Computed values

[optB86b-vdW] OH2Br2 (space group P21): unit cell volume (Z = 2) = 188.2 Å³
[LDA] In₂GaN₂As (space group P3m1): unit-cell volume = 104.1 Å³, number of atoms in the cell = 6
[rev-vdW-DF2] ScPt₂Ni (space group I4/mmm): volume of the unit cell (8 atoms) = 120.2 Å³
[PET-OMat-S (machine-learned potential)] CaLaCo4Ge4 (space group P4/mmm): unit cell volume = 168.7 Å³, number of atoms in the cell = 10
[SevenNet-0 (machine-learned potential)] V₂Fe₃Sn₃ (space group Pmmm): cell volume V (Z = 1) = 122.5 Å³, volume per atom = 15.31 Å³
[MACE-MPA-0 (machine-learned potential)] Co₃AgNi₄ (space group P4/mmm): volume of the unit cell = 94.59 Å³, number of atoms in the cell = 8
[r²SCAN+U] hematophanite (Pb₄Fe₃O₈Cl): cell volume (16 atoms) = 236.8 Å³
[rev-vdW-DF2] Ge₃In₂Te₆ (space group R3̄m): cell volume V (hexagonal axes, Z = 3) = 953.6 Å³
[r2SCAN] KLuO₂ (space group R3̄m): unit cell volume (hexagonal axes, Z = 3) = 183.5 Å³, volume per atom = 15.29 Å³
[r2SCAN] wolframite-type MgWO₄: unit-cell volume (12 atoms) = 131.2 Å³, volume per atom = 10.93 Å³
[PET-MAD-S 1.6 (machine-learned potential)] FrNa₂AsS₄ (space group I4̄2m): cell volume = 472.2 Å³, number of atoms in the cell = 16
[PET-OMat-S (machine-learned potential)] HfW₅N₆ (space group P3̄1m): volume of the unit cell = 125.6 Å³, number of atoms in the cell = 12, volume per atom = 10.47 Å³
[r2SCAN] D019 Ni₃Sn: cell volume V = 100.2 Å³, number of formula units Z = 2, volume per atom = 12.53 Å³
[PBEsol] SnPb₂S₂Se (space group I4/mmm): volume of the unit cell (12 atoms) = 309.1 Å³, volume per atom = 25.76 Å³
[r2SCAN] Pt3NiGeSi3 (space group Pm): cell volume V = 117.2 Å³, number of atoms in the cell = 8
[r2SCAN] NaBa2NpO6 (space group C2/m): cell volume V = 317.8 Å³, number of atoms in the cell = 20, volume per atom = 15.89 Å³
[r²SCAN+rVV10] Tl₂ScP₂S₇ (space group C2): cell volume V = 1154 Å³, number of formula units Z = 4, volume per atom = 24.05 Å³
[r2SCAN] Sr₂CdAu (space group Amm2): cell volume (8 atoms) = 258.2 Å³
[r2SCAN] YSc₂Ag₃ (space group P4/mmm): unit cell volume (Z = 1) = 126.9 Å³
[PET-MAD-S 1.6+D3(BJ) (machine-learned potential)] InS (space group P6₃/mmc): unit-cell volume = 210.8 Å³, number of formula units Z = 4
[r2SCAN] Mn3Os3Ga2 (space group P-4m2): unit-cell volume = 108.6 Å³, number of formula units Z = 1
[HSE06] Ca₃AlSb₃ (space group Pnma): cell volume (Z = 4) = 831.9 Å³
[PET-MAD-S 1.6 (machine-learned potential)] SnSi₇C₃Ge₅ (space group R3m): unit cell volume (hexagonal axes, 48 atoms) = 847.7 Å³
[r²SCAN+D3(BJ)-ATM] BaPd₂Sn (space group R3̄m): unit cell volume (hexagonal axes) = 306.9 Å³, number of formula units Z = 3
[r²SCAN+U] Fe₁₁V₂O₄(PO₄)₇ (space group P1): unit cell volume (52 atoms) = 612.0 Å³, volume per atom = 11.77 Å³
[r2SCAN] Hf₂Ni₂₁B₆ (space group Fm3̄m): conventional cell volume (116 atoms) = 1151 Å³
[HSE06+D3(BJ)] C₄I₂F₆Te (space group C2/c): unit cell volume (Z = 4) = 1086 Å³
[SevenNet-l3i5+D3(BJ) (machine-learned potential)] Mg₃ZnO₄ (space group Pm3̄m): unit cell volume = 75.96 Å³, number of formula units Z = 1
[HSE06+D3(BJ)] ZrTe2S6 (space group C2/m): volume of the unit cell = 413.6 Å³, number of atoms in the cell = 18
[r2SCAN] Y₂SnS₄ (space group C2/m): volume of the unit cell (Z = 2) = 371.7 Å³
[PBEsol] AlSb: volume of the conventional unit cell (Z = 4) = 234.7 Å³
[r2SCAN] Sr3Ag9S8 (space group Pc): cell volume = 892.4 Å³, number of atoms in the cell = 40